Q: What does r²SCAN-L give for HfCuIn (P63/mmc)?
A: The computed E_gap is 0.00 eV.

Q: What does r²SCAN give for Cd6SeTe5 (#156)?
A: The computed largest energy gap near the Fermi level is 0.892 eV and the computed highest occupied to lowest unoccupied eigenvalue gap is 0.892 eV.